* Sr3Mg4ON4 (P2/m): r2SCAN+U ΔSCF, scaled to measurement estimated energy of Ce³⁺'s lowest 4f-5d absorption 1.82 eV
* calcium silicon nitride (P2_12_12_1): r2SCAN+U ΔSCF, scaled to measurement estimated energy of Ce³⁺'s lowest 4f-5d absorption 2.78 eV
* CaScAlSiO6 (P2_1/c): r2SCAN+U ΔSCF, scaled to measurement estimated energy of Ce³⁺'s lowest 4f-5d absorption 3.69 eV
* BaLuHO2 (P3_221): r2SCAN+U ΔSCF, scaled to measurement estimated energy of Ce³⁺'s lowest 4f-5d absorption 2.39 eV